Computed values

Q: What does DFT-LDA give for ZrSi5C6 (P3m1)?
A: The conventional cell volume is 133.1 Å³ and the number of formula units Z is 1.

Task: estimate the MS-PBEl result for Ba2CuZn (R3m).
Answer: conventional cell volume (hexagonal axes) 464.9 Å³ and number of atoms in the cell 12

Task: estimate the r²SCAN result for Ge5Si (P3m1).
Answer: conventional cell volume 133.8 Å³, number of formula units Z 1 and volume per atom 22.29 Å³

Q: What does r2SCAN+rVV10 give for KPb6TcS24 (Pm)?
A: The conventional cell volume (32 atoms) is 810.9 Å³.

Task: estimate the HSE result for TiV3C2 (P3m1).
Answer: conventional cell volume (6 atoms) 66.03 Å³

Task: estimate the DFT-LDA result for TiGaSi (Cmcm).
Answer: conventional cell volume 172.1 Å³, number of atoms in the cell 12 and volume per atom 14.34 Å³

Q: What does r²SCAN give for LaRhPdIn2 (P4/nmm)?
A: The conventional cell volume is 224.8 Å³ and the number of atoms in the cell is 10.

Q: What does GFN1-xTB (tight binding) give for cubic boron phosphide?
A: The conventional cell volume (Z = 4) is 95.75 Å³ and the volume per atom is 11.97 Å³.

Task: estimate the MACE-MPA-0 (machine-learned potential) result for LuGaNb2O8 (Cm).
Answer: conventional cell volume 339.5 Å³ and number of formula units Z 2

Task: estimate the GGA-PBEsol result for BaMg3 (P63/mmc).
Answer: conventional cell volume (Z = 2) 256.7 Å³

Task: estimate the DFT-LDA result for Sn3SiGe2 (Imm2).
Answer: conventional cell volume (12 atoms) 320.3 Å³

Q: What does r2SCANh give for K2LiLuP2 (P-4m2)?
A: The conventional cell volume is 155.3 Å³ and the number of formula units Z is 1.